Computed values

* rhombohedral CaSc2TiO6 (space group R3), electrons: r²SCAN with spin–orbit coupling (remark: The electrons are so heavy that they may hop rather than move in bands, which the calculation assumes) Seebeck coefficient at 300 K (doping 1e+18 per cm³) -844 μV/K, Seebeck coefficient at 300 K (doping 1e+19 per cm³) -646 μV/K, Seebeck coefficient at 300 K (doping 1e+20 per cm³) -448 μV/K, Seebeck coefficient at 300 K (doping 1e+21 per cm³) -250 μV/K
* Fe2Co3Si (space group P-3m1): r²SCAN magnetic moment 1.82 μB/atom
* triclinic SrCaSnGeSe4 (space group P1): GGA-PBEsol (remark: doubtful: it relaxed to a cell whose proportions differ from the given one's by over 8%) volume 26.8 Å³/atom
* orthorhombic Sc3S4 (space group Cmmm): r²SCAN bulk modulus 78 GPa
* film of NiMnSb(110) on Sc5Si3(10-10): r²SCAN+rVV10 work of separation 2.61 J/m², shortest distance across 2.62 Å, contact potential 1.41 eV
* trigonal BaLaNi2Bi2 (space group P-3m1): HISS lowest optical phonon at the zone centre (negative if imaginary) 56.04 cm⁻¹
* cubic Li6CoF8 (space group Fm-3m): r²SCAN+U energy above hull 49 meV/atom, density 3.08 g/cm³
* triclinic TiV5(PO4)6 (space group P1): HSE06 calculated band gap 0.59 eV
* rhombohedral Co3MnO8 (space group R-3m): r²SCAN+U+rVV10 mean phonon frequency (Co) 347 cm-1, mean phonon frequency (Mn) 330 cm-1, mean phonon frequency (O) 504 cm-1
* orthorhombic SrZn2As2 (space group Pnma): HSE06 calculated band gap 1.10 eV
* orthorhombic Ba2BiGeS5 (space group Cmc2_1): r²SCAN+rVV10 calculated band gap with spin-orbit coupling 0.00 eV
* triclinic FeGeSi30 (space group P1), Se_i center: r²SCAN, against HSE06's band edges defect's acceptor level, above the valence-band top 1.15 eV
* orthorhombic Nb6Mo5Pd (space group Immm): r²SCAN unscreened plasma energy of free electrons 4.47 eV, least unscreened plasma energy over polarisations 4.21 eV, lowest plasmon 11.24 eV, plasmonic quality −ε1/ε2 at 633 nm 0.37, sunlight absorbed by an opaque piece 32 %, daylight through a 10 nm film 15 %
* cubic BaPtGa (space group P2_13): r²SCAN quadrupole coupling size (Ga) 50.0 MHz, highest NQR line (Ga) 25.0 MHz
* tetragonal Pu2Ti2O5S2 (space group I4/mmm): r²SCAN states at the Fermi level per eV per atom of its element (Pu 6d) 0.034, states at the Fermi level per eV per atom of its element (Pu 5f) 0.23, states at the Fermi level per eV per atom of its element (Ti 3d) 0.11, states at the Fermi level per eV per atom of its element (O 2p) 0.002, states at the Fermi level per eV per atom of its element (S 3p) 0.022
* orthorhombic Pt2Co5Cu (space group Cmmm): HSE06 density of states within about 0.2 eV of the Fermi level 0.266 states/eV per atom, spin polarisation near the Fermi level -32.20 %, largest spin moment on one atom 2.249 μB